Task: estimate the r2SCAN meta-GGA result for orthorhombic Mg₂Cd₂HgSe₅ (Imm2, No. 44).
Answer: unit cell volume (20 atoms) 558.0 Å³

Q: What does r2SCAN meta-GGA give for cubic Bi₂TiAlO₆ (Fm-3m, No. 225)?
A: The unit cell volume (40 atoms) is 456.2 Å³.

Q: What does r2SCAN meta-GGA give for tetragonal BaPt₂O₄ (I4₁/a, No. 88)?
A: The unit cell volume is 413.3 Å³ and the number of atoms in the cell is 28.

Task: estimate the r²SCAN+rVV10 result for CsRbAuI (R3m).
Answer: unit cell volume (hexagonal axes) 567.0 Å³, number of atoms in the cell 12 and volume per atom 47.25 Å³

Task: estimate the r²SCAN+rVV10 result for cubic Cu₃ZnO₄ (P-43n, No. 218).
Answer: unit cell volume (Z = 2) 159.5 Å³ and volume per atom 9.970 Å³

Task: estimate the HSE06 hybrid DFT result for hexagonal Ti₂PtCuAl₂ (P-6m2, No. 187).
Answer: unit cell volume 89.78 Å³ and number of formula units Z 1

Task: estimate the r2SCAN meta-GGA result for monoclinic EuMg₂Al₂N₄ (Cm, No. 8).
Answer: unit cell volume (Z = 2) 220.3 Å³ and volume per atom 12.24 Å³

Q: What does PBE+D3(BJ) give for hexagonal Ga₄Te₃Se (P-6m2, No. 187)?
A: The unit cell volume is 458.3 Å³ and the number of formula units Z is 2.

Q: What does DFT-LDA give for orthorhombic B₄NPAs₂ (Pmm2, No. 25)?
A: The unit cell volume (Z = 1) is 116.8 Å³.

Task: estimate the DFT-LDA result for monoclinic SnGeSiS₆ (Cc, No. 9).
Answer: unit cell volume 805.2 Å³ and number of formula units Z 4

Task: estimate the HSE06 hybrid DFT result for beta-dizinc pyrophosphate (C2/m, No. 12).
Answer: unit cell volume (22 atoms) 239.1 Å³

Task: estimate the r2SCAN meta-GGA result for trigonal TiWN₂ (P3m1, No. 156).
Answer: unit cell volume 119.8 Å³ and number of formula units Z 3

Task: estimate the r2SCAN meta-GGA result for tetragonal MnFe₃Co (I4mm, No. 107) (remark: doubtful: the run may have ended in a false, metastable or unconverged electronic or spin state).
Answer: unit cell volume 114.3 Å³ and number of formula units Z 2

Q: What does GGA-PBEsol give for orthorhombic MnFe₂Co₃ (Pmmm, No. 47) (remark: doubtful)?
A: The unit cell volume (Z = 1) is 62.25 Å³ and the volume per atom is 10.38 Å³.

Task: estimate the r²SCAN+rVV10 result for monoclinic GaAlSe₃ (Cc, No. 9).
Answer: unit cell volume (20 atoms) 493.0 Å³ and volume per atom 24.65 Å³

Task: estimate the r²SCAN+rVV10 result for cubic Cs₃AsTe₃ (P2₁3, No. 198).
Answer: unit cell volume 1364 Å³ and number of formula units Z 4

Q: What does r2SCAN meta-GGA give for tetragonal TaRh₂Al₃ (P4/mmm, No. 123)?
A: The unit cell volume is 85.81 Å³, the number of formula units Z is 1 and the volume per atom is 14.30 Å³.

Q: What does AM05 give for orthorhombic WMo (Cmmm, No. 65)?
A: The unit cell volume is 61.85 Å³ and the number of formula units Z is 2.

Q: What does HSEsol give for CsCl-type TmAu (Pm-3m, No. 221)?
A: The unit cell volume (Z = 1) is 42.86 Å³.

Q: What does SCAN give for cubic Mg₂CdPr (Fm-3m, No. 225)?
A: The unit cell volume (16 atoms) is 381.8 Å³.

Q: What does PBE+D3(BJ) give for antifluorite diberyllium carbide?
A: The unit cell volume is 79.27 Å³, the number of atoms in the cell is 12 and the volume per atom is 6.606 Å³.

Q: What does GGA-PBEsol give for hexagonal Ba₂Ga₃Si (P-6m2, No. 187)?
A: The unit cell volume (Z = 1) is 161.2 Å³ and the volume per atom is 26.87 Å³.

Q: What does GGA-PBEsol give for HP2-SiS2 (P21/c)?
A: The unit cell volume (Z = 12) is 791.6 Å³.

Q: What does GGA-PBEsol give for rhombohedral ScInGaAlO₆ (R3, No. 146)?
A: The unit cell volume (hexagonal axes, Z = 3) is 318.1 Å³ and the volume per atom is 10.60 Å³.

Task: estimate the SevenNet-l3i5 (machine-learned potential) result for cubic perovskite CsCaF3 (Pm-3m).
Answer: unit cell volume 96.13 Å³, number of formula units Z 1 and volume per atom 19.23 Å³

Task: estimate the r2SCAN meta-GGA result for Na2ZnO2 (P21/c).
Answer: unit cell volume (20 atoms) 258.8 Å³ and volume per atom 12.94 Å³

Q: What does HSE06 hybrid DFT give for hexagonal ZrW₂ (P6₃/mmc, No. 194)?
A: The unit cell volume is 221.1 Å³ and the number of atoms in the cell is 12.

Task: estimate the HSEsol result for tetragonal CaZn₇Sn₈As₁₆ (I-4, No. 82).
Answer: unit cell volume 1629 Å³ and number of formula units Z 2

Q: What does r2SCAN meta-GGA give for trigonal Tl₂O (dithallium oxide) (P-3m1, No. 164)?
A: The unit cell volume is 71.94 Å³, the number of formula units Z is 1 and the volume per atom is 23.98 Å³.

Q: What does r²SCAN+rVV10 give for monoclinic Cu₃Ga₃Te₄Se₂ (C2, No. 5)?
A: The unit cell volume (48 atoms) is 1202 Å³.

Q: What does PET-MAD-S 1.6+D3(BJ) (machine-learned potential) give for monoclinic InGaSb₂ (Cm, No. 8)?
A: The unit cell volume is 251.4 Å³, the number of formula units Z is 2 and the volume per atom is 31.43 Å³.

Q: What does GGA-PBEsol give for TiVN2 (C2/m)?
A: The unit cell volume (16 atoms) is 142.9 Å³ and the volume per atom is 8.930 Å³.